Within r²SCAN+rVV10, 1L-WSi₂N₄ contacted by Ag(100) is found to have a work of adhesion W_adh for rigid separation of 0.430 J m-2, a vertical distance between the monolayer and the surface of 3.10 angstrom, a WF of the contact of 4.290 eV and a change in vacuum level upon adsorption of the 2D material of -0.786 eV.

1L-WS₂ contacted by VS₂ was studied in r²SCAN+rVV10, where its work of adhesion W_adh for rigid separation equals 0.317 J m-2, its vertical distance between the monolayer and the surface equals 3.299 angstrom, its WF of the contact equals 5.634 eV and its change in vacuum level upon adsorption of the 2D material equals -0.197 eV.

Within r²SCAN+rVV10, monolayer GaSe on Cd(0001) is found to have a work of adhesion W_adh for rigid separation of 0.338 J m-2, a vertical distance between the monolayer and the surface of 3.416 angstrom, a WF of the contact of 3.884 eV and a change in vacuum level upon adsorption of the 2D material of -0.044 eV.

1L-GaS contacted by HfTe₂ was studied in r²SCAN+rVV10, where its work of adhesion W_adh for rigid separation equals 0.216 J m-2, its vertical distance between the monolayer and the surface equals 3.63 angstrom, its WF of the contact equals 4.87 eV and its change in vacuum level upon adsorption of the 2D material equals -0.0602 eV.